Simulation summary

According to r2SCAN meta-GGA, MgTaF6 in P-1 has a Weiss constant θ of 0.54 K.

At the r2SCAN meta-GGA level, chromic sulfide in P-1 shows a Weiss constant θ of -57 K. In the lab, Cr2S3 (β, R-3) shows a Curie-Weiss temperature of -636 K.

According to r²SCAN+U, Sr3Ti2VO9 in C2/m has a Weiss constant θ of -53 K.

According to r²SCAN+U, AgCo2GaF8 in C2/m has a Weiss constant θ of -21 K.

At the r2SCAN meta-GGA level, CrRh3Se4 in P-43m (remark: With all its spins parallel, the crystal lies 3.5 meV per spin above this order in r2SCAN, which is far more than in the model. So its spins don't follow the model, and none of these values can be relied on) shows a Weiss constant θ of 293 K.

According to r²SCAN+U+rVV10, CsPbVI6 in P1 has a Weiss constant θ of 3.5 K.

According to r²SCAN+rVV10, hexagonal TcOF4 has a Weiss constant θ of -0.56 K.

At the r²SCAN+U level, CeNiF6 in Fm-3m shows a Weiss constant θ of 11 K.

At the r2SCAN meta-GGA level, TaFeGa in P-62m shows a Weiss constant θ of -1160 K.

At the r²SCAN+U+rVV10 level, ZrVO2Cl2 in Pmm2 shows a Weiss constant θ of -38 K.

According to r2SCAN meta-GGA, pyrochlore bismuth ruthenium oxide has a Weiss constant θ of -478 K.

At the r2SCAN meta-GGA level, SrCoOSe in P63mc shows a Weiss constant θ of -172 K.